| Compound | Symmetry | Case | Functional | Remark | Result | experiment |
|---|---|---|---|---|---|---|
| Gd-211 (BaGd$_{2}$CuO$_{5}$) | Pnma | - | RPBE | - | ε(0) 29.4 | static permittivity = 16 (ceramic, microwave frequency) |
| Hf4C2Se | R-3m | - | r2SCAN | - | bulk modulus 160 GPa | - |
| SrCa$_{2}$Ag | Cmcm | - | r2SCAN | - | mean atomic volume 37.0 Å^3/atom | - |
| monoclinic distrontium silicate | - | neutral Si monovacancy, Si-rich | r2SCAN | - | change in net magnetisation 0.0 Bohr magnetons | - |
| AgInSe$_{2}$ (101) on a TlCl (110) substrate | - | - | r²SCAN+rVV10 with HSE06 band edges | - | valence-band offset (AgInSe$_{2}$ minus TlCl) 0.992 eV | - |
| Ag$_{4}$AsSe$_{5}$ | I4 | - | r2SCAN | - | wavelength of the dip in reflectivity 650 nm; dip reflectance 32 % | - |
| Y3RhIr2In2Ge | Amm2 | - | r2SCAN | - | EFG V$_{zz}$ (Ge) -4.28 ×10²¹ V/m²; electric field gradient asymmetry η at the germanium nucleus 0.76; magnitude of the Ge quadrupole coupling constant 20.3 MHz; highest Ge NQR frequency 3.22 MHz | - |
| ScAl$_{3}$ (111)/MgAl$_{2}$Se$_{4}$ (0001) interface | - | - | r²SCAN+rVV10 | this method failed a lab check: work of separation | separation work 0.28 J m⁻² | - |